{"compound": "orthorhombic Cs2HgTe2", "space_group": "No. 55", "method": "PBE", "unit cell volume [Å³]": 515.4, "number of atoms in the cell": 10}